r2SCAN run on CuAgAl10 [C2/m, monoclinic] finished: mean separation ⟨d⟩ between silver and its 12 closest neighbors = 2.778 Å, mean separation ⟨d⟩ between copper and its 12 closest neighbors = 2.755 Å